Compound & Space group & Method & Result \\
\hline
Al5Ni2La & Immm & MACE-MPA-0 (machine-learned potential) & volume of the conventional unit cell (Z = 2) 275.3 Å³ \\
Al2Cu3Pt3 & Pmmm & PBEsol & unit-cell volume (Z = 1) 106.2 Å³; volume per atom 13.28 Å³ \\
LaAl & Cmcm & revPBE+D3 & cell volume V (16 atoms) 400.8 Å³ \\
ScInSe2 & P4/mmm & r2SCAN & unit cell volume (4 atoms) 94.27 Å³ \\
rutile OsO2 & - & LDA & volume of the conventional unit cell (6 atoms) 62.00 Å³ \\
Al2Mn7O6 & C2/m & HSE06 & unit cell volume (30 atoms) 406.3 Å³ \\
BiScO3 & Pnma & r2SCAN & cell volume 261.5 Å³; number of formula units Z 4 \\
CuAu-ordered GaInSb2 & - & PET-OMat-S (machine-learned potential) & volume of the conventional unit cell 132.9 Å³; number of formula units Z 1 \\